When TlCaPO4 (P21/m) is calculated with r2SCAN+rVV10, the energy of formation is -2.56 eV/atom.

We ran PBEsol+DMFT on Mn-site Cd (Cd(Mn)) in MnFeSn4 (I422, No. 97) (1 in 4) and found that its largest lasting moment of a d shell in the paramagnet is 3.086 μB and its largest instantaneous moment of a d shell is 3.340 μB.

When a film of In (101) (I4/mmm) on Cu2MgSiS4 (010) (Pmn21) is calculated with r2SCAN+rVV10 with HSE06 band edges (remark: this method failed a lab check: a barrier's change between two metals on one substrate), the electron barrier is 1.53 eV and the hole barrier is 1.58 eV.

When Pd9Sn2Te (P4/mmm, No. 123) is calculated with DFT (r2SCAN), the field gradient Vzz (Sn) is -1.08 ×10²¹ V/m², the field gradient's asymmetry (Sn) is 0.00, the field gradient Vzz (Te) is 12.9 ×10²¹ V/m² and the field gradient's asymmetry (Te) is 0.00.

We ran DFT (r2SCAN) on HfPd7 (I4/mmm) and found that its unscreened plasma energy of free electrons is 4.44 eV, its least unscreened plasma energy over polarisations is 3.63 eV, its lowest plasmon is 8.59 eV, its plasmonic quality −ε1/ε2 at 633 nm is 0.10, its sunlight absorbed by an opaque piece is 38 % and its daylight through a 10 nm film is 16 %.

When IrNiCu9Al (P3m1, No. 156) is calculated with hybrid DFT (HSE06), the density of states within about 0.4 eV of the Fermi level is 0.316 states/eV per atom.

We ran DFT (r2SCAN) on VMo2S4 (C2/c, No. 15) and found that its gap slope with pressure is -37.9 meV/GPa, its theoretical gap slope with log volume is 3.78 eV, its theoretical least direct gap slope with log volume is 3.70 eV, its log moment slope with log volume is 0.81 and its hydrostatic bulk modulus is 99.8 GPa.

When Ti4Pd3Pt (Fmm2, No. 42) is calculated with TPSS, the density of states within about 0.2 eV of the Fermi level is 1.158 states/eV per atom.

When LiCuSe (Pnma, No. 62) is calculated with DFT (r2SCAN), the hole mass (along b) is 0.27 m_e, the hole mass (along c) is 3.4 m_e and the hole mass (along a) is 4.3 m_e.

We ran r2SCAN+rVV10 shifted to the HSE06 gap on In2NpBr4F2 (C2/m, No. 12) and found that its refractive index at long wavelengths is 2.10, its electronic permittivity is 4.40, its refractive index at 589 nm is 2.23, its birefringence at long wavelengths is 0.239, its birefringence at 589 nm is 0.314 and its onset of direct absorption at 1 per μm is 2.46 eV.

We ran DFT (r2SCAN) on LiInGa2F8 (P-3, No. 147) and found that its energy of formation is -2.67 eV/atom.

We ran LDA (VWN) on MnPd2O6 (P-31m) and found that its net moment is 0.33 μB/atom.

When Mn3Ir (P21/m, No. 11) is calculated with DFT (r2SCAN), the electrons per atom (filled shells, Mn 3d) is 5.6, the band centre from the Fermi level (filled shells, Mn 3d) is -3.27 eV, the electrons per atom (filled shells, Ir 5d) is 8.2 and the band centre from the Fermi level (filled shells, Ir 5d) is -3.10 eV.

We ran DFT (r2SCAN) on CuNbO3Cl (P-1, No. 2) and found that its energy above hull is 58 meV/atom, its cohesive energy is 5.30 eV/atom and its density is 4.62 g/cm³.

When LaCuAs (P63/mmc) is calculated with DFT (r2SCAN), the theoretical band gap is 0.00 eV.

When Sc5MgZn3 (P63/mcm) is calculated with DFT (r2SCAN), the states at the Fermi level is 0.95 per eV per atom.

We ran DFT (PBEsol) on CdHg4Zn3S8 (R3m, No. 160) and found that its lowest optical phonon at the zone centre (negative if imaginary) is 16.58 cm⁻¹, its mean lattice thermal conductivity at 300 K is 1.373 W/(m K), its lattice thermal conductivity across the c axis at 300 K is 1.528 W/(m K), its lattice thermal conductivity along the c axis at 300 K is 1.063 W/(m K) and its mean lattice thermal conductivity at 300 K with a single isotope of each element is 1.389 W/(m K).

When BaCu8Mg2V6O26 (Pm) is calculated with r2SCAN+U, the field gradient Vzz (Ba) is -3.80 ×10²¹ V/m², the field gradient's asymmetry (Ba) is 0.12, the quadrupole coupling size (Ba) is 21.7 MHz and the highest NQR line (Ba) is 10.9 MHz.

When Bi2IrTe5 (P-3m1, No. 164) is calculated with r2SCAN+rVV10, the net moment is 0.00 μB/atom.

We ran r2SCAN+rVV10 on Ge7P16Se7 (Pm, No. 6) and found that its net moment is 0.00 μB/atom.

We ran DFT (r2SCAN) on I-site Se (Se(I)) (site 2 of 2) in a sheet of Bi2STeI2 (1 in 12) and found that its lattice constant a is 4.270 Å, its lattice constant b is 7.509 Å, its height between the outermost atoms is 4.089 Å, its mean distance from the doped site to its 3 nearest neighbours is 2.871 Å and its change in area per atom is -1.210 %.

When MnMo2O8 (P-1, No. 2) (at 600 K) is calculated with r2SCAN+U+rVV10, the lattice thermal conductivity (a) is 4.3 W/(m K), the lattice thermal conductivity (b) is 7.2 W/(m K) and the lattice thermal conductivity (c) is 2.4 W/(m K).

We ran DFT (PBEsol) on Hf2Se3 (Cc, No. 9) and found that its phonon-limited resistivity at 300 K is 102.4 μΩ cm.

When a (110) film of CaNbRh2 (about 9 Å thick (on the ordered crystal's own axes), with Li for the outermost Ca) is calculated with HISS, the work function is 3.97 eV.

When glassy AsSbSe (atomic ratio As:Sb:Se = 14:40:46) is calculated with r2SCAN with HSE06's shift (remark: a learned potential made the glass; this method failed a lab check: Tauc gap, between like materials), the theoretical Tauc gap is 1.019 eV.

We ran r2SCAN+rVV10 on UH8C14O6 (100) (C2/m, No. 12) (terminated by O over 4 H) and found that its outer atoms move out from slab middle (O) is 0.00 Å.

When Pm-3m SrTiO3(110) on Ia-3 Y2O3(110) is calculated with r2SCAN+rVV10, the work of separation is 1.32 J/m², the shortest distance across is 2.18 Å and the interface dipole is 1.88 eV.

We ran hybrid DFT (HSE06) on Rb2BiWO4(PO4) (Ibca, No. 73) and found that its theoretical band gap is 5.28 eV.

When an YPt2 (111) (Fd-3m)/KNdTe2 (0001) (R-3m) junction is calculated with r2SCAN+rVV10 (remark: this method failed a lab check: work of separation), the work of separation is 0.83 J/m².

We ran hybrid DFT (HSE06) on Ni2SnCuIn2 (P-6m2, No. 187) and found that its theoretical band gap is 0.00 eV.

We ran DFT (r2SCAN) on Mg4CuAu2 (R-3m, No. 166) and found that its field gradient Vzz (Cu) is 0.40 ×10²¹ V/m², its field gradient's asymmetry (Cu) is 0.00, its quadrupole coupling size (Cu) is 2.12 MHz and its highest NQR line (Cu) is 1.06 MHz.

When AgBi2SbS6 (R3, No. 146) is calculated with DFT (r2SCAN), the r2SCAN gap without the coupling is 0.85 eV.